First-principles data

When Cr3VF12 (I4/mmm) is calculated with PBE+U, the unit cell volume is 473.6 Å³ and the number of atoms in the cell is 32.

We ran GGA-PBE on FeCrSc2O6 (R3) and found that its unit cell volume (hexagonal axes) is 326.9 Å³, its number of formula units Z is 3 and its volume per atom is 10.90 Å³.

We ran GGA-PBEsol on tungstic oxide (WO3) (P2_1/c) and found that its unit cell volume (Z = 4) is 218.3 Å³ and its volume per atom is 13.64 Å³.

When Cu3Rb2KAsP (R3m) is calculated with PET-MAD-S 1.6 (machine-learned potential), the unit cell volume (hexagonal axes) is 629.2 Å³ and the number of formula units Z is 3.

We ran LDA on GaIn2AlN4 (Cm) and found that its unit cell volume is 205.7 Å³ and its number of formula units Z is 2.

When Cu4Pt3 (R3) is calculated with EAM (force field), the unit cell volume (hexagonal axes, Z = 3) is 262.5 Å³.

When stannite-type CZGSe is calculated with r2SCAN0, the unit cell volume (Z = 2) is 346.9 Å³.

When BaPt4Sb12 (Im-3) is calculated with r²SCAN, the unit cell volume is 890.5 Å³ and the number of atoms in the cell is 34.

We ran r2SCAN+rVV10 on Bi2MgTe4 (R-3m) and found that its unit cell volume (hexagonal axes) is 692.2 Å³ and its number of formula units Z is 3.

We ran PET-OMat-S (machine-learned potential) on Ir5Co (P2/m) and found that its unit cell volume (6 atoms) is 83.66 Å³.

We ran r²SCAN on NiAs-type PtSn (P63/mmc) and found that its unit cell volume is 81.16 Å³ and its number of formula units Z is 2.

We ran r2SCAN+rVV10 on RbCrP2SeS6 (C2) and found that its unit cell volume is 539.0 Å³, its number of atoms in the cell is 22 and its volume per atom is 24.50 Å³.

We ran SevenNet-0 (machine-learned potential) on rutile GeO2 (P42/mnm) and found that its unit cell volume (6 atoms) is 58.49 Å³ and its volume per atom is 9.748 Å³.

When rock-salt PbSe (Fm-3m) is calculated with PET-MAD-S 1.6 (machine-learned potential), the unit cell volume is 236.7 Å³ and the number of atoms in the cell is 8.

We ran r²SCAN on TiCuSbTe2 (P-3m1) and found that its unit cell volume is 258.1 Å³ and its number of formula units Z is 2.

When D022 titanium trialuminide is calculated with PET-OMAD-S (machine-learned potential), the unit cell volume (8 atoms) is 124.8 Å³.